According to HSE06 hybrid DFT, ordered Mg0.5Hg0.25Cd0.25Se (I-42m) has a calculated E_g^dir of 1.98 eV, a calculated band-gap energy (incl. SOC) of 1.85 eV and a calculated E_g^dir (with SOC) of 1.85 eV. At the HSE06 hybrid DFT level, Cd2SiO4 (Pnma) shows a calculated E_g^dir of 3.42 eV, a density of 4.79 g cm⁻³ and an energy relative to competing phases of 7 meV per atom. At the HSE06 hybrid DFT level, ordered Hg0.25Cd0.75Te (I-42m) shows a calculated E_g^dir of 1.15 eV and a calculated band-gap energy (incl. SOC) of 0.85 eV. When Hg0.25Cd0.75Te (alloy, F-43m) is measured, the optical gap is 1.15 eV (film, electrodeposited as x = 0.72, annealed at 300 C with Hg loss, optical absorption) and the optical gap is 1.03 eV (film, electrodeposited, annealed at 300 C, optical absorption). At the LC-ωPBE level, rock-salt SnTe (Fm-3m) (on the r2SCAN structure) shows a calculated E_g^dir of 3.53 eV. Measurements on SnTe (Fm-3m) find a band gap of 0.18 eV. At the r2SCAN+U level, MnPO4 (C2/c) shows a calculated E_g^dir of 1.84 eV. At the HSE06 hybrid DFT level, ordered TiBr0.5Cl1.5 (Pmn2_1) shows a calculated E_g^dir of 2.81 eV. At the HSE06 hybrid DFT level, KScCr2O8 (P-3m1) shows a calculated E_g^dir of 3.70 eV and a calculated band-gap energy (incl. SOC) of 3.69 eV. At the GW (G0W0 from r2SCAN) level, La2ZnPtO6 (P21/c) shows a calculated E_g^dir of 3.41 eV, a quasiparticle renormalization factor Z at the VBM of 0.76, a Z factor at the conduction band edge of 0.78, a calculated band-gap energy (incl. SOC) of 3.30 eV and a calculated E_g^dir (with SOC) of 3.30 eV.